Simulation summary

## IrMn3Sc2 (space group #166)
DFT-r2SCAN results
remark: doubtful: it relaxed to a cell whose proportions differ from the given one's by over 8%
volume of the unit cell (hexagonal axes): 296.5 Å³
number of formula units Z: 3

## AgPtCuAl (space group Pmmm)
DFT-PBEsol results
volume of the unit cell: 56.72 Å³
number of atoms in the cell: 4
volume per atom: 14.18 Å³

## AsKMn2S (space group #107)
r²SCAN+rVV10 results
volume of the unit cell (10 atoms): 222.4 Å³
volume per atom: 22.24 Å³

## Ge2SmY (space group #11)
DFT-r2SCAN results
volume of the unit cell (Z = 2): 187.3 Å³

## La4Pd3PtP2As2O4 (space group Fmm2)
DFT-r2SCAN results
volume of the unit cell: 1174 Å³
number of formula units Z: 4
volume per atom: 18.34 Å³

## NaO3RbTi (space group #63)
DFT (LDA) results
volume of the unit cell: 338.6 Å³
number of formula units Z: 4

## Cl2HgMn (space group #12)
DFT-r2SCAN results
volume of the unit cell: 217.2 Å³
number of atoms in the cell: 8
volume per atom: 27.15 Å³

## NbHf2Te3SSe2 (space group Cm)
optB88-vdW results
volume of the unit cell: 482.3 Å³
number of formula units Z: 2

## CLa2Mn2Si2 (space group #12)
DFT-r2SCAN results
volume of the unit cell (Z = 2): 263.5 Å³

## Cs2H4KRb (space group #123)
rev-vdW-DF2 results
volume of the unit cell: 220.6 Å³
number of formula units Z: 1

## CsGaHf2Si9Te2Ti4 (space group #115)
r²SCAN+rVV10 results
volume of the unit cell (19 atoms): 339.7 Å³

## Pt12AlSi3 (space group P4/mmm)
DFT-HSE06 results
volume of the unit cell (16 atoms): 232.5 Å³
volume per atom: 14.53 Å³